{"compound": "Sr₄As₂BrI", "space_group": "R3̄m", "method": "HISS", "lowest optical phonon at the zone centre (negative if imaginary) [cm⁻¹]": 33.28}
{"compound": "lanthanum vanadate", "space_group": "P4/nbm", "system": "external pressure of 3 GPa", "method": "r2SCAN", "lowest optical phonon at the zone centre (negative if imaginary) [cm⁻¹]": 91.82, "mean electronic relative permittivity": 4.661, "long-wavelength refractive index (mean over directions)": 2.159, "birefringence (extraordinary less ordinary index)": 0.094}
{"compound": "CrCa₆SO₇", "space_group": "F4̄3m", "method": "CHGNet 0.3.0 (machine-learned potential)", "lowest optical phonon at the zone centre (negative if imaginary) [cm⁻¹]": 10.26}
{"compound": "RhRuTi₆", "space_group": "I4/mmm", "method": "HSE06", "lowest optical phonon at the zone centre (negative if imaginary) [cm⁻¹]": 167.0}
{"compound": "Mg2CdZn2S5", "space_group": "I-4m2", "method": "r2SCAN", "lowest optical phonon at the zone centre (negative if imaginary) [cm⁻¹]": 52.93, "mean lattice thermal conductivity at 300 K [W/(m K)]": 10.22, "lattice thermal conductivity across the c axis at 300 K [W/(m K)]": 12.02, "mean lattice thermal conductivity at 300 K with a single isotope of each element [W/(m K)]": 10.67}
{"compound": "CuBa₂Se₃", "space_group": "Immm", "method": "HSE06", "lowest optical phonon at the zone centre (negative if imaginary) [cm⁻¹]": 50.73}
{"compound": "AlGa₅P₂As₄", "space_group": "R3", "method": "HSE06", "lowest optical phonon at the zone centre (negative if imaginary) [cm⁻¹]": 68.82}
{"compound": "Mn2CoGa", "space_group": "F-43m", "system": "+2.4% biaxial strain in the (111) plane", "method": "PBEsol", "remark": "doubtful", "lowest optical phonon at the zone centre (negative if imaginary) [cm⁻¹]": 200.9}